First-principles data

Task: estimate the r2SCAN+rVV10 result for C11H11BrN2O2S in P-1, triclinic.
Answer: energy above hull (E_hull) 298 meV per atom, E_coh 4.78 eV/atom and density ρ 1.74 g/cc

Q: What does DFT (r2SCAN) give for Cr1 Sn2 Ti6 in P-62m, hexagonal?
A: The average Bader charge of Ti is 0.88 e, the average Bader charge of Cr is -2.03 e and the average Bader charge of Sn is -1.64 e.